Computed values

BaZnSi [P6_3/mmc] by PET-OMat-S (machine-learned potential) → enthalpy of formation -0.37 eV atom⁻¹
Sr2Au2Al [C2/m] by DFT-r2SCAN → N_4d(EF) of Sr in states/(eV·Sr atom) 0.70, N_5d(EF) of Au in states/(eV·Au atom) 0.082, N_3p(EF) of Al in states/(eV·Al atom) 0.95
amorphous La38Ti33Hf29 oxide by r²SCAN+rVV10 (remark: a learned potential made the glass) → Cahill minimum lattice thermal conductivity at 300 K 0.86 W/mK, Cahill minimum lattice thermal conductivity κ_min at high temperature 0.95 W/mK, longitudinal sound velocity 4.83 km/s, transverse sound velocity 2.49 km/s
SrMnPu2N4 [Cmcm] by r²SCAN shifted to the HSE06 gap → long-wavelength refractive index 3.47, high-frequency dielectric constant 12.1, refractive index at 589 nm 3.53, long-wavelength birefringence 0.640, 589 nm birefringence 0.063, direct absorption edge (α = 1 μm⁻¹) 1.35 eV